First-principles data

With PBEsol, we obtain for Rb₂BaSnI₆ in R3 a low-frequency dielectric constant of 10. Calculations on a Hᵢ center in LaCuSe₂ in P2₁/c (optimal growth conditions for forming the defect) with r²SCAN with HSE06 band edges yield a formation energy in the +1 charge state with the Fermi level at the valence band maximum of 1.05 eV, a formation energy in the 0 charge state with the Fermi level at the valence band maximum of 1.66 eV and a formation energy in the -1 charge state with the Fermi level at the valence band maximum of 2.40 eV. Calculations on CdZnSi₂SbP₃ in P1 (under an applied pressure of 6 GPa) with RS-DDH yield a calculated lowest direct band-gap energy E_dir of 1.388 eV. With r2SCAN, we obtain for BaCaSn in P-1 (remark: doubtful: two programs disagree under PBEsol) a unit-cell edge length b of 8.046 Å. Calculations on Cu3Au-type MnNi₃ with PBEsol yield a current-weighted electron mean free path at room temperature of 20 nm and a transport spin polarization P (majority minus minority) of 62 %. Calculations on SrBi₃Fe₃TiO₁₂ in R3 with r²SCAN+U yield a pressure derivative of the band gap of -6.9 meV/GPa, a calculated change in band gap per unit volumetric strain of 0.78 eV, a slope of ln(magnetic moment) vs. ln(volume) of 0.12 and a B of 112 GPa. With r2SCAN, we obtain for CaIrGa₄ in Pmma a mean atomic volume of 18 Å³ per atom. Calculations on amorphous Si73La27 oxynitride with 73% N with r²SCAN+rVV10 (remark: a learned potential made the glass) yield a mass per unit volume of 4.234 g/cm³, a Young modulus of 152.214 GPa, an average cation CN of 4.774, an avg. bond length of 2.065 Å and a formation energy E_f of -1.818 eV atom⁻¹. With r2SCAN, we obtain for S_O-W_Hf in m-hafnium(IV) oxide (remark: S_O–W_Hf(+8) may not be converged; the host may rearrange around S_O–W_Hf(+8); the host may rearrange around S_O(+6); S_O(+6) may not be converged; a level of S_O–W_Hf may be missing) a binding energy for S_O•••••• + W_Hf•• ⇌ (S_O–W_Hf)•••••••• (> 0 is attractive) of -1.95 eV. When GdAlO3 (Pnma) is measured, the bulk modulus is 203 GPa (perovskite, isotropic aggregate). With vdW-DF3-opt2, we obtain for gadolinium orthoaluminate perovskite a bulk modulus B of 194 GPa. Calculations on Hf4TiN4 in I4/m with r2SCAN yield a hafnium 5d occupation number per atom of 2.5, an E_F-referenced center of mass of the occupied Hf 5d partial DOS of -3.92 eV, a titanium 3d occupation number per atom of 2.7, an E_F-referenced center of mass of the occupied Ti 3d partial DOS of -2.10 eV, a nitrogen 2p occupation number per atom of 4.1 and an E_F-referenced center of mass of the occupied N 2p partial DOS of -5.65 eV. With r²SCAN+rVV10, we obtain for Ba₂MnPuSe₅ in Cmc2₁ a calculated electronic band gap E_g with SOC included of 0.00 eV.